Computed values

* monoclinic WO2 (P21/c): r2SCAN+rVV10 net moment 0.00 μB/formula unit
* monoclinic EuNbO4 (C2/c, #15): HSE total magnetic moment per formula unit 6.0 μB
* orthorhombic Ti2NbCo3 (Amm2, #38): optPBE-vdW (remark: another spin order may be lower) magnetic moment 2.65 μB/formula unit
* orthorhombic Al2GeSe (Pna2_1, #33): HSE magnetic moment per formula unit 0.00 μB
* tetragonal MgCo2Ge2 (I4/mmm, #139): r²SCAN total spin moment per formula unit 0.00 μB
* trigonal K2(O2)Cl2 (P-3m1, #164): r2SCAN+rVV10 total spin moment 1.00 μB/formula unit
* tetragonal CoNi3Cu2 (P4mm, #99): DFT-LDA (remark: another spin order may be lower) net moment 2.89 μB/formula unit
* hexagonal Zr2CdN (P6_3/mmc, #194): r²SCAN total magnetic moment per formula unit 0.00 μB
* monoclinic Li4Ni3Cr3Te2O16 (Cm, #8): r2SCAN+U net magnetic moment 1.43 μB/formula unit
* orthorhombic BaMgSiS4 (Ama2, #40): r2SCAN+rVV10 magnetic moment per formula unit 0.00 μB
* pyrochlore Y2Ir2O7: r2SCAN+rVV10 total magnetization per formula unit 2.00 μB
* cubic Nb6PtAl (Pm-3, #200): r²SCAN magnetic moment 0.8 μB per formula unit
* monoclinic Zn2TeS (Cm, #8): r²SCAN magnetic moment 0.00 μB/formula unit
* hexagonal CrCoSi (P6_3/mmc, #194): GGA-PBEsol (remark: another spin order may be lower) net magnetic moment 1.81 μB per formula unit
* tetragonal VFePd4 (P4/mmm, #123): r²SCAN magnetic moment per formula unit 0.00 μB
* monoclinic Li3SbNi2O6 (C2/m, #12): GGA-PBEsol (remark: other calculations of this phase find no net moment) magnetic moment 4.00 μB per formula unit
* monoclinic YRh16Pt7 (Cm, #8): r²SCAN magnetic moment 0.00 μB per formula unit
* Ca3Sn4S7 (Imm2): r2SCAN+rVV10 total magnetic moment per formula unit 0.00 μB
* cubic Eu3HgO (Pm-3m, #221): r2SCAN+rVV10 net moment per formula unit 22.5 μB
* trigonal LaRuSbO6 (P312, #149): PBE0 (remark: another spin order may be lower) net moment 2.00 μB/formula unit
* hexagonal Co5Si3 (P6_3/mcm, #193): r²SCAN magnetic moment per formula unit 4.71 μB
* Cr2SbO6 (P42/mnm): GGA-PBE total spin moment 5.00 μB/formula unit
* NiAlBO4 (Pnma): HSE magnetic moment 0.00 μB per formula unit
* chalcopyrite CdSnAs2: r2SCAN+rVV10 magnetic moment 0.00 μB per formula unit
* filled skutterudite BaRu4Sb12: r²SCAN net magnetic moment 0.00 μB per formula unit
* tetragonal Li2YbErF8 (I-4, #82): GGA-PBEsol (remark: 4f moments left out; another spin order may be lower) total spin moment 3.0 μB per formula unit
* tetragonal NaAgGa2O4 (I-4, #82): r2SCAN+rVV10 net magnetic moment 0.00 μB/formula unit
* tetragonal PaCr4C4 (I4/m, #87): r²SCAN magnetic moment per formula unit 0.00 μB
* cubic BaCr7O12 (Im-3, #204): r²SCAN (remark: another spin order may be lower) magnetic moment per formula unit 20.0 μB
* IrTe2 (P-1): vdW-DF-cx net moment per formula unit 0.00 μB
* tetragonal Ta2NiH2 (I4/mmm, #139): r²SCAN total magnetic moment 0.00 μB per formula unit
* orthorhombic MnAs8Te (Cmc2_1, #36): r²SCAN magnetic moment 0.00 μB per formula unit